Simulation summary

crystal & space group & functional & remark & energy relative to the ordered I4/m structure [meV per atom] \\
\hline
K2LiScBr6 & P4/mbm & r2SCAN+rVV10 & doubtful: it includes the strain energy of another functional's geometry & 53.19 \\